Simulation summary

La2Te(001) surface (I4/mmm, no. 139), top layer La, then Te
functional: r²SCAN+rVV10
workfunction: 2.26 eV

Y3Cu2Ga9(130) surface (Immm, no. 71)
functional: r2SCAN meta-GGA
workfunction: 4.07 eV

ordered Sn0.5Ge0.5Te, atomically thin sheet, 2L, θ = 180°, Sn aligned over a subsurface Te atom
functional: DFT (PBEsol)
remark: doubtful
workfunction: 4.78 eV

Hf2Zr3Rh3(100) surface (Immm, no. 71), 8.5 Å thick layer
functional: HSE06 hybrid DFT
workfunction: 3.74 eV

Rh2HfSn (I4/mmm), (100) surface
functional: r2SCAN meta-GGA
workfunction: 4.21 eV

TiNiIrPt(111) surface (Pmmm, no. 47), top layer TiNiIrPt, then TiNiIrPt
functional: r2SCAN meta-GGA
workfunction: 5.08 eV

La3Pd4Zn4(100) surface (Immm, no. 71), top layer La3Pd4Zn4, then La3Pd4Zn4
functional: r2SCAN meta-GGA
workfunction: 3.47 eV

Mo3Al2C(111) surface (P4_132, no. 213), top layer Al, then Mo3C
functional: r2SCAN meta-GGA
workfunction: 4.02 eV